DFT results

Calculations on BaY(BO3)2 (R-3) with DFT-r2SCAN yield a DOS at the Fermi level of 0.56 per eV per atom. Calculations on Pt5Cu2Ga (Pbam) with DFT-r2SCAN yield a DOS at the Fermi level of 0.56 per eV per atom. With DFT-r2SCAN, we obtain for Sr2Ag4InGa3 (P-4m2) a DOS at the Fermi level of 0.44 per eV per atom. Calculations on CaScMg (P4/nmm) with DFT-r2SCAN yield a DOS at the Fermi level of 0.59 per eV per atom.